Computed values

| crystal | theory | remark | valence-band edge of the bottom layer above that of the top layer [eV] |
|---|---|---|---|
| GaGeTe on HfSeS | r2SCAN+rVV10 with HSE06 band edges | this method failed a lab check: barrier for holes | -0.740 |
| PtSTe/HfS2 bilayer | r2SCAN+rVV10 with HSE06 band edges | unreliable, as it has next to no gap; this method failed a lab check: barrier for holes | -1.740 |